First-principles data

γ-TeO2 by PET-OMat-S (machine-learned potential) -> unit-cell volume (12 atoms) 204.2 Å³
CuHg2InSe4 (I-42m) by r²SCAN -> unit-cell volume (Z = 2) 431.4 Å³
Ag6ZnGa (P4/mmm) by r²SCAN -> unit-cell volume 134.2 Å³, number of atoms in the cell 8
CsCd2As2H (I4mm) by r²SCAN -> unit-cell volume (Z = 2) 314.6 Å³